DFT results

[r²SCAN+D3(BJ)] Ga5SbSe2Te7 (space group P3m1, No. 156): conventional cell volume (Z = 1) = 400.3 Å³, volume per atom = 26.69 Å³
[r²SCAN] rubidium barium gadolinium hydride RbBaGdH6 (space group P-6, No. 174): conventional cell volume = 141.8 Å³, number of formula units Z = 1
[r²SCAN+rVV10] LiFeSe2 (space group I-42d): conventional cell volume = 362.4 Å³, number of formula units Z = 4, volume per atom = 22.65 Å³
[MS2] tetragonal PTO (remark: doubtful: it relaxed to a cell whose proportions differ from the given one's by over 8%): conventional cell volume (5 atoms) = 61.26 Å³, volume per atom = 12.25 Å³
[r²SCAN+D3(BJ)] ZnSeCl (space group P21/m): conventional cell volume (6 atoms) = 129.5 Å³, volume per atom = 21.58 Å³
[WC] rock-salt GaN (space group Fm-3m): conventional cell volume = 77.04 Å³, number of atoms in the cell = 8
[r²SCAN] thallium strontium fluoride TlSrF3 (space group Pm-3m, No. 221) (remark: doubtful: two programs disagree under PBEsol): conventional cell volume (5 atoms) = 104.7 Å³
[r²SCAN] Pu2ClF4 (space group R-3m): conventional cell volume (hexagonal axes) = 345.7 Å³, number of formula units Z = 3